Calculated properties

r2SCAN+U+rVV10 run on monoclinic AlV2F12 (P21) finished: barrier height for layer gliding = 1.18 meV Å⁻², energy barrier for interlayer sliding at the more resistant gap if two exist = 1.20 meV Å⁻²
r2SCAN+D4 run on orthorhombic silicon diarsenide finished: barrier height for layer gliding = 0.72 meV Å⁻²